Pt3NbSe2Te6 (P3m1)
functional: r2SCAN+rVV10
cell volume (Z = 1): 298.6 Å³

CsTe2O6 (R-3m)
functional: HSE06
volume of the unit cell (hexagonal axes, 54 atoms): 847.8 Å³

Nb4AlC3 MAX phase
functional: r2SCAN
volume of the conventional unit cell (16 atoms): 207.5 Å³
volume per atom: 12.97 Å³

Mg3MnO4 (Pm-3m)
functional: PBEsol
cell volume V (Z = 1): 77.43 Å³

HfTaZn (Fmmm)
functional: PBEsol
unit cell volume (Z = 8): 415.5 Å³

Ta4Ru2N (Fd-3m)
functional: r2SCAN
unit cell volume: 1664 Å³
number of atoms in the cell: 112

Zr2PtPdSi2 (P-6m2)
functional: mBEEF
remark: doubtful: it relaxed to a cell whose proportions differ from the given one's by over 8%
unit cell volume (6 atoms): 102.6 Å³

MnCo3 (P4/mmm)
functional: r2SCAN
unit-cell volume (8 atoms): 92.00 Å³

VOF3 (P41)
functional: PBE+D3(BJ)
volume of the unit cell (20 atoms): 256.5 Å³

Ca2MgMn2As2O2 (I4/mmm)
functional: r2SCAN
cell volume: 292.3 Å³
number of formula units Z: 2

Co4Si7 (R-3m)
functional: r2SCAN
volume of the unit cell (hexagonal axes): 399.0 Å³
number of formula units Z: 3

La2GaAlO6 (R-3)
functional: LDA
cell volume (hexagonal axes): 328.8 Å³
number of formula units Z: 3
volume per atom: 10.96 Å³

NiFeO3(OH) (Pc)
functional: r2SCAN+rVV10
conventional cell volume (14 atoms): 114.8 Å³

CaO (I4/mcm)
functional: r2SCAN
unit cell volume (16 atoms): 294.7 Å³
volume per atom: 18.42 Å³

Sr2AuSb (Fm-3m)
functional: AM05
unit cell volume (Z = 4): 474.7 Å³

cubic Hf3N4
functional: PBEsol
unit cell volume (Z = 4): 294.2 Å³
volume per atom: 10.51 Å³

Li4Hf3TiRh4Pb4 (P-43m)
functional: r2SCAN
volume of the conventional unit cell: 269.2 Å³
number of formula units Z: 1
volume per atom: 16.82 Å³

ordered MgS0.5Se0.5 (P-4m2)
functional: LDA
unit cell volume (4 atoms): 93.99 Å³

Cs3RbAl4Cl16 (Pm)
functional: r2SCAN
unit cell volume (24 atoms): 772.3 Å³

In8Ga7Al16RuO48 (C2)
functional: r2SCAN
cell volume: 1850 Å³
number of formula units Z: 2

Ge3Sn (R-3m)
functional: PBEsol
unit cell volume (hexagonal axes): 617.5 Å³
number of formula units Z: 6

HgZrTeO6 (P312)
functional: r2SCAN
unit cell volume: 122.3 Å³
number of atoms in the cell: 9

ordered Ga0.5Al0.5P (P3m1)
functional: revPBE
cell volume V: 85.83 Å³
number of atoms in the cell: 4

cubic LaFeO3 (Pm-3m)
functional: PBEsol
remark: doubtful
cell volume: 55.08 Å³
number of atoms in the cell: 5

LiY3MgAs4 (R3m)
functional: r2SCAN+rVV10
unit cell volume (hexagonal axes): 1224 Å³
number of atoms in the cell: 54

thortveitite-type Mg2As2O7 (C2/m)
functional: PBEsol
cell volume: 261.4 Å³
number of formula units Z: 2

hexagonal close-packed Ag
functional: GFN1-xTB (tight binding)
unit cell volume (2 atoms): 37.86 Å³

Na4MnFeO6 (C2)
functional: r2SCAN+U
conventional cell volume (24 atoms): 253.0 Å³

Cs2P4O11 (C2)
functional: r2SCAN
unit cell volume: 709.9 Å³
number of atoms in the cell: 34

Al3BN2P2 (Pm)
functional: revM06
cell volume V (Z = 1): 103.4 Å³
volume per atom: 12.93 Å³

K2TaNbO6 (Fm-3m)
functional: MACE-MPA-0 (machine-learned potential)
unit cell volume: 528.8 Å³
number of formula units Z: 4

wurtzite MgS (P63mc)
functional: r2SCAN
unit cell volume (4 atoms): 90.73 Å³
volume per atom: 22.68 Å³